DFT results

## ScAlN2 [R-3m], -2.4% uniaxial strain along [11-20], other dimensions held
HSE06 results
calculated band gap: 1.82 eV